At the HSE06+D3 level, SiH4 (I-43m) (remark: doubtful: two programs disagree under rev-vdW-DF2) shows a unit cell volume of 141.5 Å³ and a number of atoms in the cell of 10.